compound, symmetry, system, theory, lowest zone-center optical phonon frequency (negative if imaginary) [cm-1]
Ga₂InB₂As₅, No. 160, under an applied pressure of 6 GPa, PBEsol, 23.65
RuCu, Pmma, -, HSE12, 100.9